Hf₄TiN₆ (No. 63) by DFT-r2SCAN (remark: the magnetic order is undecided) → magnetic moment per formula unit 0.00 μB
Sc3TaC2N2 (R-3m) by DFT-r2SCAN → magnetic moment per formula unit 0.00 μB